DFT (r2SCAN) predicts that MnNi2S3 in R-3c has a magnetic moment of 0.00 μB/formula unit.

vdW-DF-C09 predicts that Au4Cr in C2/m has a net moment of 0.00 μB/formula unit.

HSE06+D3 gives Cd2LaI7 in C2/m a magnetic moment of 0.00 μB/formula unit.

r2SCAN+rVV10 gives ReGaI6 in P-1 a total spin moment of 0.00 μB per formula unit.

r2SCAN+rVV10 predicts that Y2CClF in P321 has a magnetic moment per formula unit of 0.00 μB.

DFT (r2SCAN) predicts that LaB3C3 clathrate has a total magnetic moment of 0.00 μB per formula unit.

hybrid DFT (HSE06) predicts that RuNi2Pt2Pd in P4/mmm (remark: another spin order may be lower) has a total magnetic moment per formula unit of 3.37 μB.

DFT (r2SCAN) gives K4NaZn3F12 in Im-3m a magnetic moment per formula unit of 1.0 μB.

HSEsol predicts that wurtzite MgTe has a total spin moment per formula unit of 0.00 μB.

DFT-LDA gives MnLiO2 in P2/c a net moment of 0.00 μB/formula unit.

DFT (r2SCAN) gives Ti2RhNa3S6 in C2/m a magnetic moment of 2.00 μB/formula unit.

DFT (r2SCAN) gives Rh3Fe3Ge2 in Pmmm a magnetic moment per formula unit of 10.5 μB.

PBE+U gives CrCu2F6 in P42/mnm (remark: another spin order may be lower) a net magnetic moment of 4.00 μB per formula unit.

rev-vdW-DF2 predicts that Ag2Cr3Se5STe in P31m (remark: another spin order may be lower) has a total magnetic moment of 1.69 μB per formula unit.

DFT-LDA gives Ca2Hf2Ni11Pd in I4/mmm (remark: another spin order may be lower) a M_tot per f.u. of 1.41 μ_B.

r2SCAN+U gives VF3 in R-3c a magnetic moment per formula unit of 2.0 μB.